Simulation summary

When Tm2Cr2O7 (Cm, no. 8) is calculated with r²SCAN+U (remark: 4f moments left out), the net magnetic moment μ is 0.00 Bohr magnetons per atom. When Ag4HgI6 (Cc, no. 9) is calculated with DFT (r2SCAN), the net magnetic moment μ is 0.00 Bohr magnetons per atom. When BaCrV2O8 (P-3m1, no. 164) is calculated with r²SCAN+U, the net magnetic moment μ is 0.00 Bohr magnetons per atom. When CoIr2 (P-3m1, no. 164) is calculated with DFT (r2SCAN), the net magnetic moment μ is 0.00 Bohr magnetons per atom. When Mn16AlGe12 (Cm, no. 8) is calculated with DFT-PBE, the net magnetic moment μ is 0.67 Bohr magnetons per atom. When Tl2IrI2Br4 (C2/m, no. 12) is calculated with r²SCAN+rVV10, the net magnetic moment μ is 0.00 Bohr magnetons per atom. We ran DFT (r2SCAN) on Ba4LaIr3O12 (C2/m, no. 12) and found that its net magnetic moment μ is 0.00 Bohr magnetons per atom. We ran DFT (r2SCAN) on γ-TiCu and found that its net magnetic moment μ is 0.00 Bohr magnetons per atom. When Cu2CoBr4 (I-42m, no. 121) is calculated with r²SCAN+U+rVV10, the net magnetic moment μ is 0.00 Bohr magnetons per atom. When Cs2MoOF5 (I4mm) is calculated with DFT (LDA), the net magnetic moment μ is 0.11 Bohr magnetons per atom. We ran DFT (r2SCAN) on HgAs2S4 (P1) and found that its net magnetic moment μ is 0.00 Bohr magnetons per atom. When Ag(BF4)Cl (P4/nmm, no. 129) is calculated with DFT (r2SCAN), the net magnetic moment μ is 0.00 Bohr magnetons per atom. When Zr2CrMn2Fe (C2/m) is calculated with PBEsol+SOC (remark: doubtful), the net magnetic moment μ is 0.54 Bohr magnetons per atom. We ran r²SCAN+U on K2NpO2Cl4 (C2/m, no. 12) and found that its net magnetic moment μ is 0.11 Bohr magnetons per atom. We ran DFT (r2SCAN) on CaCu5-type ThNi5 and found that its net magnetic moment μ is 0.23 Bohr magnetons per atom. When Sr4Ce3PaN8 (R-3m, no. 166) is calculated with DFT (r2SCAN), the net magnetic moment μ is 0.06 Bohr magnetons per atom.